[r2SCAN+rVV10 with HSE06 band edges] Cu2WS4 on BiITe: electron barrier from the lower sheet into the upper = 0.782 eV
[HSE06 + SOC] cubic perovskite BZO, mobile electrons: highest power factor over relaxation time (300 K) = 12 ×10¹⁰ W/(m K² s), highest power factor over relaxation time (600 K) = 39 ×10¹⁰ W/(m K² s), highest power factor over relaxation time (900 K) = 75 ×10¹⁰ W/(m K² s)
[r2SCAN + SOC] Ca2WN3 (P-1): valence spin splitting = 0.00 meV, valence spin splitting coefficient α = 0.00 eV Å, conduction spin splitting = 0.00 meV, conduction spin splitting coefficient α = 0.00 eV Å
[PBEsol] hafnium vanadium nitride Hf3VN (Pm-3m): bulk modulus = 177 GPa
[r2SCAN+U] Ni3Fe2Sb(PO4)6 (R3): electrons per atom (filled shells, Ni 3d) = 8.1, band centre from the Fermi level (filled shells, Ni 3d) = -2.49 eV, electrons per atom (filled shells, Fe 3d) = 5.6, band centre from the Fermi level (filled shells, Fe 3d) = -7.05 eV, electrons per atom (filled shells, Sb 5s) = 0.7, band centre from the Fermi level (filled shells, Sb 5s) = -10.84 eV
[r2SCAN] intermetallic Ba2AgAu3Al4 (P-4m2): reflectance (450 nm) = 58 %, reflectance (550 nm) = 62 %, reflectance (633 nm) = 64 %, reflectance (650 nm) = 65 %
[r2SCAN] intermetallic Pt2CuIn (P4/mmm): bulk modulus = 190 GPa
[r2SCAN] copper chromium tin selenide CuCrSnSe4 (Imma): volume = 22.1 Å³ per atom
[LDA (VWN)] cubic BaFeO3 (Pm-3m): calculated band gap = 0.00 eV
[r2SCAN+rVV10 with HSE06 band edges] SrF2 (111) grown on Ge (111): valence offset (film less substrate) = -4.79 eV, conduction offset (film less substrate) = 3.61 eV
[HSE06] intermetallic Pd2NiAu(110) surface (P4/mmm), d_slab = 5.9 Å (remark: doubtful: the cells may be in different spin or electronic states, so their differences needn't come from the stated change): magnetic moment = 0.44 μB per atom
[r2SCAN] CuV(PO4)2 (P21/m), temperature: 600 K: median free path (heat carriers) = 15 nm, median speed (heat carriers) = 3.0 km/s, median lifetime (heat carriers) = 4.4 ps
[r2SCAN] MgZn2BeO4 (I-42m), at 300 K: median free path (heat carriers) = 83 nm, median speed (heat carriers) = 3.6 km/s, median lifetime (heat carriers) = 20 ps
[r2SCAN] intermetallic Hf2Ag3In2 (C2/m): volume = 19.7 Å³ per atom
[r2SCAN] molybdenum cobalt boride MoCoB (Pnma): absorption of a small sphere in water (400 to 700 nm) = 9.9 μm²/μm³, absorption of a small sphere in water (700 to 1350 nm) = 2.7 μm²/μm³
[r2SCAN] La5Mg4Zn (P4/mmm): states at the Fermi level = 0.87 per eV per atom
[linear response in r2SCAN] intermetallic ThAu2 (P6/mmm): electron-phonon coupling λ in r2SCAN = 0.38
[r2SCAN] Mg2C3 (Pnnm), +6.75% shear strain between [001] and [010]: lowest optical phonon at the zone centre (negative if imaginary) = 113.1 cm⁻¹, mean electronic relative permittivity = 5.186, long-wavelength refractive index (mean over directions) = 2.277
[r2SCAN] SnAs2O7 (P21/c): energy above hull = 0.0 meV/atom, cohesive energy = 4.35 eV/atom, density = 4.51 g/cm³, formation energy with spin-orbit coupling = -1.453 eV/atom
[PBEsol] YPd2Sn (Fm-3m): London penetration depth without defects = 69 nm, coherence length without defects = 50 nm, spread of the superconducting gap over the Fermi surface = 54 %
[r2SCAN+rVV10] Ag3TeSe3Br (R3m): volume = 27.8 Å³ per atom
[r2SCAN] ordered MgSiAs0.5P1.5(11-1) surface (C2): surface energy = 0.86 J/m²
[r2SCAN and HSE06] strontium iridium oxide Sr7Ir4O19 (P-1): strongest infrared line = 568 cm-1, strongest infrared line's intensity = 3489 km/mol, total infrared intensity = 30645 km/mol, highest polar longitudinal frequency = 796 cm-1
[r2SCAN] intermetallic La2PdPt4Sn3 (P-4m2): electrons per atom (filled shells, La 5d) = 2.0, band centre from the Fermi level (filled shells, La 5d) = -2.63 eV, electrons per atom (filled shells, La 4f) = 0.2, band centre from the Fermi level (filled shells, La 4f) = -1.90 eV, electrons per atom (filled shells, Pd 4d) = 9.3, band centre from the Fermi level (filled shells, Pd 4d) = -2.60 eV